Simulation summary

Calculations on a film of α-CaF2(110) on trirutile-type Bi2MgO6(110) with r2SCAN+rVV10 with HSE06 band edges yield a barrier height for holes going from the film to the substrate of -1.96 eV and a barrier height for electrons going from the substrate to the film of 6.46 eV.